First-principles data

| formula | symmetry | functional | result |
|---|---|---|---|
| AlSb2Se2Cl4 | P-1 | r²SCAN+rVV10 | electron density-of-states effective mass 1.9 m0; conduction band effective density of states N_c at 300 K 6.5e+19 per cm³; energy separation to the next conduction band 0.24 eV; effective mass of a hole (m*_h) 0.90 m0; DOS effective mass m*_DOS (holes) 4.4 m0; valence-band effective DOS at 300 K 2.3e+20 per cm³ |
| Sc2HfVO6 | R3 | r²SCAN+U | electron density-of-states effective mass 7.0 m0; conduction band effective density of states N_c at 300 K 4.7e+20 per cm³; gap to the next-higher conduction band in the same spin channel 0.04 eV; effective mass of a hole (m*_h) 11 m0; DOS effective mass m*_DOS (holes) 11 m0; valence-band effective DOS at 300 K 9.4e+20 per cm³ |
| RaIr2O6 | P-31m | r2SCAN | electron density-of-states effective mass 1.7 m0; conduction band effective density of states N_c at 300 K 5.7e+19 per cm³; gap to the next-higher conduction band in the same spin channel 0.00 eV; effective mass of a hole (m*_h) 4.9 m0; DOS effective mass m*_DOS (holes) 7.9 m0; valence-band effective DOS at 300 K 5.6e+20 per cm³ |
| Rb2Li4BiSb | Pmm2 | r²SCAN+rVV10 | electron density-of-states effective mass 0.22 m0; conduction band effective density of states N_c at 300 K 2.5e+18 per cm³; energy separation to the next conduction band 0.78 eV; effective mass of a hole (m*_h) 0.41 m0; DOS effective mass m*_DOS (holes) 0.95 m0; valence-band effective DOS at 300 K 2.3e+19 per cm³ |
| LiTlReBr6 | P-31c | r²SCAN+rVV10 | electron density-of-states effective mass 6.0 m0; conduction band effective density of states N_c at 300 K 3.7e+20 per cm³; gap to the next-higher conduction band in the same spin channel 0.00 eV; effective mass of a hole (m*_h) 2.9 m0; DOS effective mass m*_DOS (holes) 3.1 m0; valence-band effective DOS at 300 K 1.4e+20 per cm³ |
| Ag4SeS | I41md | r²SCAN+rVV10 | electron density-of-states effective mass 0.24 m0; conduction band effective density of states N_c at 300 K 3e+18 per cm³; energy separation to the next conduction band 1.44 eV; effective mass of a hole (m*_h) 1.0 m0; DOS effective mass m*_DOS (holes) 1.6 m0; valence-band effective DOS at 300 K 5.1e+19 per cm³ |
| Rb2KAlF6 | Fm-3m | r2SCAN | electron density-of-states effective mass 0.50 m0; conduction band effective density of states N_c at 300 K 9e+18 per cm³; energy separation to the next conduction band 2.14 eV; effective mass of a hole (m*_h) 11 m0; DOS effective mass m*_DOS (holes) 27 m0; valence-band effective DOS at 300 K 3.6e+21 per cm³ |
| HfZrO4 | I41/a | r2SCAN | electron density-of-states effective mass 1.1 m0; conduction band effective density of states N_c at 300 K 2.7e+19 per cm³; energy separation to the next conduction band 0.17 eV; effective mass of a hole (m*_h) 1.9 m0; DOS effective mass m*_DOS (holes) 9.9 m0; valence-band effective DOS at 300 K 7.8e+20 per cm³ |
| KBaYSi2O7 | P21/c | r2SCAN | electron density-of-states effective mass 0.51 m0; conduction band effective density of states N_c at 300 K 9.2e+18 per cm³; energy separation to the next conduction band 0.70 eV; effective mass of a hole (m*_h) 2.9 m0; DOS effective mass m*_DOS (holes) 2.7 m0; valence-band effective DOS at 300 K 1.1e+20 per cm³ |
| Cu2MgSiS4 | I-42m | r2SCAN | electron density-of-states effective mass 0.29 m0; conduction band effective density of states N_c at 300 K 3.9e+18 per cm³; energy separation to the next conduction band 0.17 eV; effective mass of a hole (m*_h) 1.3 m0; DOS effective mass m*_DOS (holes) 2.1 m0; valence-band effective DOS at 300 K 7.8e+19 per cm³ |
| Mg2NiI6 | P-31m | r²SCAN+U+rVV10 | electron density-of-states effective mass 13 m0; conduction band effective density of states N_c at 300 K 1.2e+21 per cm³; gap to the next-higher conduction band in the same spin channel 0.00 eV; effective mass of a hole (m*_h) 1.6 m0; DOS effective mass m*_DOS (holes) 5.7 m0; valence-band effective DOS at 300 K 3.5e+20 per cm³ |
| BaMg2CrN4 | Pmn21 | r2SCAN | electron density-of-states effective mass 7.6 m0; conduction band effective density of states N_c at 300 K 5.3e+20 per cm³; energy separation to the next conduction band 0.00 eV; effective mass of a hole (m*_h) 1.6 m0; DOS effective mass m*_DOS (holes) 2.1 m0; valence-band effective DOS at 300 K 7.9e+19 per cm³ |
| Pr3ReO7 | Cmcm | r2SCAN | electron density-of-states effective mass 5.6 m0; conduction band effective density of states N_c at 300 K 3.3e+20 per cm³; gap to the next-higher conduction band in the same spin channel 0.64 eV; effective mass of a hole (m*_h) 3.7 m0; DOS effective mass m*_DOS (holes) 5.0 m0; valence-band effective DOS at 300 K 2.8e+20 per cm³ |
| Ag4InF7 | P-1 | r2SCAN | electron density-of-states effective mass 0.60 m0; conduction band effective density of states N_c at 300 K 1.2e+19 per cm³; energy separation to the next conduction band 2.42 eV; effective mass of a hole (m*_h) 6.7 m0; DOS effective mass m*_DOS (holes) 9.8 m0; valence-band effective DOS at 300 K 7.7e+20 per cm³ |
| CaZn2(O2)(PO4)2 | C2/c | r2SCAN | electron density-of-states effective mass 29 m0; conduction band effective density of states N_c at 300 K 3.9e+21 per cm³; gap to the next-higher conduction band in the same spin channel 0.20 eV; effective mass of a hole (m*_h) 12 m0; DOS effective mass m*_DOS (holes) 18 m0; valence-band effective DOS at 300 K 2e+21 per cm³ |
| fresnoite-type Rb2V3O8 | - | r²SCAN+U | electron density-of-states effective mass 9.1 m0; conduction band effective density of states N_c at 300 K 6.9e+20 per cm³; gap to the next-higher conduction band in the same spin channel 0.00 eV; energy of the opposite-spin conduction band minimum above the CBM 0.04 eV; effective mass of a hole (m*_h) 7.7 m0; DOS effective mass m*_DOS (holes) 6.3 m0 |
| SrAgAs | P63/mmc | r2SCAN | electron density-of-states effective mass 0.039 m0; conduction band effective density of states N_c at 300 K 2e+17 per cm³; energy separation to the next conduction band 0.58 eV; effective mass of a hole (m*_h) 0.17 m0; DOS effective mass m*_DOS (holes) 0.34 m0; valence-band effective DOS at 300 K 5.1e+18 per cm³ |
| Ba3Lu2O5Se | P4/mmm | r2SCAN | electron density-of-states effective mass 0.56 m0; conduction band effective density of states N_c at 300 K 1.1e+19 per cm³; energy separation to the next conduction band 0.29 eV; effective mass of a hole (m*_h) 1.3 m0; DOS effective mass m*_DOS (holes) 3.9 m0; valence-band effective DOS at 300 K 1.9e+20 per cm³ |
| C4H2CsN3O4 | P21/c | r²SCAN+rVV10 | electron density-of-states effective mass 3.1 m0; conduction band effective density of states N_c at 300 K 1.4e+20 per cm³; energy separation to the next conduction band 0.06 eV; effective mass of a hole (m*_h) 11 m0; DOS effective mass m*_DOS (holes) 12 m0; valence-band effective DOS at 300 K 1e+21 per cm³ |
| InNpBr4 | C2/c | r²SCAN+rVV10 | electron density-of-states effective mass 18 m0; conduction band effective density of states N_c at 300 K 2e+21 per cm³; gap to the next-higher conduction band in the same spin channel 0.00 eV; energy of the opposite-spin conduction band minimum above the CBM 0.79 eV; effective mass of a hole (m*_h) 7.2 m0; DOS effective mass m*_DOS (holes) 6.2 m0 |
| Na3Ho2SbSe6 | C2/m | r²SCAN+rVV10 | electron density-of-states effective mass 1.6 m0; conduction band effective density of states N_c at 300 K 5.1e+19 per cm³; energy separation to the next conduction band 0.07 eV; effective mass of a hole (m*_h) 1.1 m0; DOS effective mass m*_DOS (holes) 3.3 m0; valence-band effective DOS at 300 K 1.5e+20 per cm³ |
| Rb2PuCl5 | Pnma | r²SCAN+rVV10 | electron density-of-states effective mass 9.0 m0; conduction band effective density of states N_c at 300 K 6.8e+20 per cm³; gap to the next-higher conduction band in the same spin channel 0.00 eV; energy of the opposite-spin conduction band minimum above the CBM 1.62 eV; DOS effective mass m*_DOS (holes) 24 m0; valence-band effective DOS at 300 K 2.9e+21 per cm³ |
| K6TeO6 | R-3 | r2SCAN | electron density-of-states effective mass 0.48 m0; conduction band effective density of states N_c at 300 K 8.5e+18 per cm³; energy separation to the next conduction band 2.13 eV; effective mass of a hole (m*_h) 14 m0; DOS effective mass m*_DOS (holes) 19 m0; valence-band effective DOS at 300 K 2e+21 per cm³ |
| SrMn2AsP | I4mm | r2SCAN | electron density-of-states effective mass 1.5 m0; conduction band effective density of states N_c at 300 K 4.5e+19 per cm³; gap to the next-higher conduction band in the same spin channel 0.42 eV; effective mass of a hole (m*_h) 1.0 m0; DOS effective mass m*_DOS (holes) 2.2 m0; valence-band effective DOS at 300 K 8.2e+19 per cm³ |